Simulation summary

LaCo3Sn2 in #194
functional: r2SCAN meta-GGA
interband ε2 (0.5 eV): 60
interband ε2 (0.75 eV): 41
interband ε2 (1 eV): 42
interband ε2 (1.25 eV): 30
interband ε2 (1.5 eV): 24
interband ε2 (2 eV): 13

Mg3Al11 in Immm
functional: r2SCAN meta-GGA
interband ε2 (3 eV): 8.6
interband ε2 (5 eV): 1.7

MgZrSb in I4/mmm
functional: r2SCAN meta-GGA
interband ε2 (3 eV): 13
interband ε2 (5 eV): 12

orthorhombic PdSn
functional: r2SCAN meta-GGA
interband ε2 (0.5 eV): 40
interband ε2 (0.75 eV): 34
interband ε2 (1 eV): 32
interband ε2 (1.25 eV): 26
interband ε2 (1.5 eV): 27
interband ε2 (2 eV): 24

YIrAl4Si2 in P4/mmm
functional: r2SCAN meta-GGA
interband ε2 (0.5 eV): 36
interband ε2 (0.75 eV): 40
interband ε2 (1 eV): 34
interband ε2 (1.25 eV): 29
interband ε2 (1.5 eV): 28
interband ε2 (2 eV): 24

Y3Cu4Al7 in C2/m
functional: r2SCAN meta-GGA
interband ε2 (0.5 eV): 68
interband ε2 (0.75 eV): 48
interband ε2 (1 eV): 43
interband ε2 (1.25 eV): 34
interband ε2 (1.5 eV): 29
interband ε2 (2 eV): 19

YPt2Ge in Cmcm
functional: r2SCAN meta-GGA
interband ε2 (3 eV): 14
interband ε2 (5 eV): 8.0

TiTe in #187
functional: r2SCAN meta-GGA
interband ε2 (0.5 eV): 30
interband ε2 (0.75 eV): 30
interband ε2 (1 eV): 32
interband ε2 (1.25 eV): 22
interband ε2 (1.5 eV): 17
interband ε2 (2 eV): 18

Nb3Ru2Ir in #65
functional: r2SCAN meta-GGA
interband ε2 (0.5 eV): 56
interband ε2 (0.75 eV): 20
interband ε2 (1 eV): 13
interband ε2 (1.25 eV): 12
interband ε2 (1.5 eV): 19
interband ε2 (2 eV): 38

ZrTa2P in #63
functional: r2SCAN meta-GGA
interband ε2 (3 eV): 16
interband ε2 (5 eV): 12

YSc8 in I4/mmm
functional: r2SCAN meta-GGA
interband ε2 (3 eV): 9.3
interband ε2 (5 eV): 2.7

ordered YTe0.75S0.25 in #166
functional: r2SCAN+rVV10
interband ε2 (3 eV): 3.6
interband ε2 (5 eV): 7.8